When H in an interstitial position (H_i) in cubic lithium cobalt germanide LiCo2Ge (Fm-3m, no. 225) is calculated with r²SCAN, the binding energy of an extra hydrogen atom to the host lattice is -0.52 eV, the relaxation volume of one H interstitial is 3.3 Å^3 and the change in total cell magnetisation on addition of one hydrogen atom is 0.02 μ_B. When HTB-FeF3 (Cmcm, no. 63) (at T = 600 K) is calculated with r²SCAN+U, the median heat-carrier MFP is 2.5 nm, the median vg of heat-carrying phonons is 2.5 km/s and the median relaxation time of heat-carrying phonons is 1.1 ps. We ran PBEsol + SOC on CuAl2-type Ta2Ni (I4/mcm) and found that its critical temperature Tc (Coulomb pseudopotential μ* = 0.10) is 4.0 K and its critical temperature Tc (Coulomb pseudopotential μ* = 0.16) is 1.8 K. We ran r²SCAN on tetragonal intermetallic La5CuGa4 (P4/mmm, no. 123) and found that its unscreened Drude plasma frequency ħω_p is 3.21 eV, its lowest bare plasma energy over all polarisations is 2.75 eV, its lowest plasmon energy is 11.65 eV, its localised surface plasmon Q factor (−ε1/ε2) for 633 nm light is 0.21, its solar absorptivity of the opaque material is 38 % and its fraction of daylight transmitted by a 10-nm-thick film is 19 %.